We ran HSE06+D3 on C20H14N2 [P-1] (under an applied pressure of 3 GPa) and found that its longest distance from C to its first shell of neighbours is 1.425 Å and its change in volume is -12.96 %.